We ran r²SCAN+U on SrMnRhO$_{6}$ in #149 and found that its unit cell volume is 118.7 Å³ and its number of atoms in the cell is 9.